Simulation summary

r2SCAN predicts that YbNiC<sub>2</sub> (space group Amm2, #38) has a DOS(E<sub>F</sub>) of 1.19 per eV per atom.
r2SCAN+D3(BJ) gives Na<sub>2</sub>H<sub>11</sub>PO<sub>8</sub> (space group Pmn2<sub>1</sub>, #31) (+3% strain applied along the [100] axis) a calculated band gap E<sub>g</sub> of 6.0 eV.
r2SCAN+rVV10 predicts that RbSr<sub>2</sub>BiO<sub>5</sub> (space group P2<sub>1</sub>/c, #14) has a bulk elastic modulus of 50 GPa.
r2SCAN gives Nd<sub>3</sub>NS<sub>3</sub> (space group Pnma, #62) an elastic stiffness C44 of 42.6 GPa, an elastic stiffness C55 of 34.4 GPa and an elastic stiffness C66 of 27.3 GPa.